Task: estimate the DFT (r2SCAN) result for a C49-TiSi2 contact to Ga2AsP(110).
Answer: interface energy 0.912 J/m²

Task: estimate the DFT (r2SCAN) result for Eu2Au3Al4Si2 [Cmmm].
Answer: mean Bader basin volume (Eu) 19.5 Å³, mean Bader basin volume (Au) 34.5 Å³, mean Bader basin volume (Al) 8.3 Å³ and mean Bader basin volume (Si) 21.8 Å³

Task: estimate the hybrid DFT (HSE06) result for H in an interstitial site at the interface between MoSi2(110) and the Si(001) substrate (1.12×10¹⁴ cm⁻²) (remark: an idealized interface; the same calculation in r2SCAN failed its lab check).
Answer: electron barrier 0.79 eV and hole barrier 0.36 eV

Q: What does DFT (r2SCAN) give for tetragonal Rh6ZrSc [P4/mmm]?
A: The elastic constant (C11) is 381 GPa, the elastic constant (C12) is 101 GPa, the elastic constant (C13) is 171 GPa, the elastic constant (C33) is 309 GPa, the elastic constant (C44) is 140 GPa and the elastic constant (C66) is 70.2 GPa.

Q: What does HSE06+SOC give for orthorhombic PdHfSi [Pnma]?
A: The undoped conductivity over relaxation time (a, 300 K) is 23 ×10¹⁸ per Ω m s, the undoped conductivity over relaxation time (a, 600 K) is 25 ×10¹⁸ per Ω m s, the undoped conductivity over relaxation time (a, 900 K) is 29 ×10¹⁸ per Ω m s, the undoped conductivity over relaxation time (b, 300 K) is 34 ×10¹⁸ per Ω m s, the undoped conductivity over relaxation time (b, 600 K) is 38 ×10¹⁸ per Ω m s and the undoped conductivity over relaxation time (b, 900 K) is 45 ×10¹⁸ per Ω m s.

Q: What does DFT (r2SCAN) give for a (010) slab of orthorhombic Zn3Pt3TiHf2 [Cmcm]?
A: The surface energy is 1.77 J/m2.

Q: What does hybrid DFT (HSE06) give for orthorhombic InAuNiPd [Pmmm] (biaxially strained by -2% in the (001) plane) (remark: without LO-TO splitting)?
A: The highest zone-center phonon frequency is 208 cm-1.

Q: What does r²SCAN+rVV10 give for CdI2-type MgI2 [P-3m1]?
A: The percent change of axes for 1 percent of volume (a) is 0.18 and the percent change of axes for 1 percent of volume (c) is 0.63.